First-principles data

With DFT-r2SCAN, we obtain for tetragonal Mg5CdPt4Au2 (I4/mmm) (at a pressure of 10 GPa) an a-axis lattice constant of 4.200 Å, a lattice parameter c of 20.81 Å, a D_calc of 12.74 g/cc, a nearest-neighbor distance averaged over all atoms of 2.689 Å, a minimum distance from Pt to its nearest neighbors of 2.653 Å and a longest Pt bond length in the first coordination shell of 2.970 Å. Calculations on bartelkeite (PbFeGe3O7(OH)2·H2O) with r²SCAN+U (remark: without LO-TO splitting) yield an ω_max(Γ) of 3508 cm⁻¹. Calculations on the (101) surface of Fe8Si (I4/mmm) (9.3 Å film) with DFT-r2SCAN (remark: doubtful: this method may have relaxed the cell to another structure than the given one) yield a density of states within about 0.2 eV of the Fermi energy of 0.597 states/eV per atom. With r²SCAN+U, we obtain for monoclinic LaMoO4 (C2/c) a specific heat cv at 298 K of 0.394 kJ/(kg K). Calculations on hexagonal Eu3Cu8Sn4 (P63mc) with DFT-r2SCAN yield a total magnetic moment per atom of 0.0 μ_B/atom. With r²SCAN+rVV10, we obtain for triclinic C32H34N4O10 (P-1) a number of electrons in occupied 2p states per C atom of 2.6, a centre of gravity of the occupied C 2p states with respect to the top of the valence band of -5.68 eV, a number of electrons in occupied 1s states per H atom of 0.6, a centre of gravity of the occupied H 1s states with respect to the top of the valence band of -6.00 eV, a number of electrons in occupied 2p states per O atom of 4.6 and a centre of gravity of the occupied O 2p states with respect to the top of the valence band of -4.57 eV. With DFT-r2SCAN, we obtain for CaFe2As2 (I4/mmm) an average volume per atom of 19 A^3/atom. With DFT-r2SCAN, we obtain for orthorhombic LaAuGaAl2 (Imm2) a single-crystal elastic constant C11 of 144 GPa, a single-crystal elastic constant C12 of 47.7 GPa, a single-crystal elastic constant C13 of 71.7 GPa, a single-crystal elastic constant C22 of 150 GPa, a single-crystal elastic constant C23 of 71.6 GPa and a single-crystal elastic constant C33 of 143 GPa.